Simulation summary

Formula & Space group & Method & Result \\
\hline
tetragonal BaPtGaSn$_2$ & No. 107 & HSE06 & unit cell volume (10 atoms) 251.6 Å³ \\
tetragonal Ta$_7$Cr & No. 139 & optB86b-vdW & unit cell volume 274.4 Å³; number of atoms in the cell 16; volume per atom 17.15 Å³ \\
orthorhombic Ca$_2$RuPdSn$_4$ & No. 38 & r2SCAN & unit cell volume (16 atoms) 361.1 Å³ \\
orthorhombic BaCu$_2$GeS$_4$ & No. 23 & PBEsol & unit cell volume (Z = 2) 350.2 Å³; volume per atom 21.89 Å³ \\
GaSO3H & P-1, no. 2 & vdW-DF-cx & unit cell volume 148.7 Å³; number of atoms in the cell 12; volume per atom 12.39 Å³ \\
orthorhombic AgZn$_2$InSe$_4$ & No. 31 & r2SCAN+rVV10 & unit cell volume (Z = 2) 398.1 Å³ \\
orthorhombic Bi$_2$PtO$_6$ & No. 33 & r2SCAN+rVV10 & unit cell volume 478.1 Å³; number of formula units Z 4; volume per atom 13.28 Å³ \\
trigonal SrTiI$_2$ & No. 164 & SevenNet-l3i5 (machine-learned potential) & unit cell volume 121.8 Å³; number of atoms in the cell 4; volume per atom 30.44 Å³ \\
InAlPAs & Pm & PBEsol & unit cell volume 192.7 Å³; number of atoms in the cell 8; volume per atom 24.09 Å³ \\
CSi2 & Imm2 & PBEsol & unit cell volume (12 atoms) 154.0 Å³; volume per atom 12.83 Å³ \\
ScPtCuIn & F-43m & r2SCAN & unit cell volume (16 atoms) 271.0 Å³; volume per atom 16.94 Å³ \\
tetragonal Hf$_3$V$_2$C$_3$N$_2$ & No. 139 & r2SCAN & unit cell volume 218.6 Å³; number of atoms in the cell 20 \\